Computed values

* trigonal RuNi$_{2}$Al$_{3}$ [P-3m1, no. 164], +0.75% biaxial strain parallel to (11-20): HSEsol density of states within about 0.2 eV of the Fermi level 0.344 states/eV per atom, energy relative to the unstrained cell 1.495 meV/atom, mean in-plane stress, positive in tension 2.522 GPa
* MoTe2 [P21/m], dilute Ta solute: r²SCAN+rVV10 (remark: it replaces Mo; with a chemical potential of -0.87 eV for the replaced atom) heat of solution from its element -1.33 eV
* Ba4SiP4 [P42/nmc]: r²SCAN+rVV10 shifted to the HSE06 gap theoretical onset above band gap 0.50 eV, onset of direct absorption at 10 per μm 1.82 eV, direct absorption at 589 nm 15 per μm, efficiency of an ideal solar cell 0.5 μm thick by direct absorption 21.0 %
* monoclinic Sr$_{2}$LaCoO$_{5}$ [C2, no. 5]: r²SCAN+U net moment 0.00 μB/atom
* Ti3CrIr2 [P4/mmm]: r²SCAN + spin-orbit coupling magnetic anisotropy constant -0.76 MJ/m³, magnetic anisotropy energy -0.41 meV per magnetic atom
* monoclinic ordered GeTe$_{0.5}$S$_{0.5}$ [P2$_{1}$/m, no. 11]: r2SCAN shear modulus 16.5 GPa, Young's modulus 39.6 GPa, Poisson ratio 0.20, density 5.01 g/cm³, hydrostatic bulk modulus 17.8 GPa, universal anisotropy index 3.9
* fresnoite-type Ba$_{2}$VSi$_{2}$O$_{8}$: r²SCAN+U and HSE06 elastic constant (C11) 194 GPa, elastic constant (C12) 91.3 GPa, elastic constant (C13) 49.7 GPa, elastic constant (C33) 102 GPa, elastic constant (C44) 31.7 GPa, elastic constant (C66) 70.5 GPa
* TaAgAu2 [P4/mmm]: r2SCAN absorption of a small sphere in water (400 to 700 nm) 23 μm²/μm³, absorption of a small sphere in water (700 to 1350 nm) 4.3 μm²/μm³
* monoclinic SrRhPdBi$_{2}$ [P2$_{1}$/m, no. 11]: r²SCAN+rVV10 states at Fermi level with spin-orbit coupling 0.47 per eV per atom
* BiTiNbO6 [P1], holes: r²SCAN + spin-orbit coupling Seebeck coefficient at 900 K (doping 1e+18 per cm³) 769 μV/K, Seebeck coefficient at 900 K (doping 1e+19 per cm³) 571 μV/K, Seebeck coefficient at 900 K (doping 1e+20 per cm³) 372 μV/K, Seebeck coefficient at 900 K (doping 1e+21 per cm³) 173 μV/K
* rhombohedral Sc$_{4}$AgAu$_{2}$Ga [R-3m, no. 166]: r2SCAN energy of formation -0.67 eV/atom
* a-S$_{0.6}$As$_{0.26}$Ge$_{0.14}$: r²SCAN+rVV10 (remark: a learned potential made the glass; this method failed its lab check; its conductivities tend to be low) Allen-Feldman thermal conductivity at 300 K 0.191 W/(m K), thermal diffusivity at 300 K 0.141 mm²/s
* monoclinic CuAl$_{3}$ [P2$_{1}$/m, no. 11]: HSE06 theoretical band gap 0.00 eV
* monoclinic Na$_{2}$MgSnTe$_{4}$ [C2, no. 5]: an independent-particle absorption spectrum (r²SCAN+rVV10, shifted to G0W0's gap) theoretical height of the onset of absorption above the band gap 0.26 eV, birefringence at 589 nm 0.302, refractive index at 589 nm 2.84
* tetragonal Mg$_{2}$SnSiP$_{4}$ [I-4, no. 82]: HSE06 theoretical least direct gap 2.34 eV, theoretical band gap with spin-orbit coupling 2.33 eV
* trigonal Pt$_{2}$AgGa$_{2}$ [P-3m1, no. 164]: HISS (remark: without LO-TO splitting) top optical phonon 215 cm-1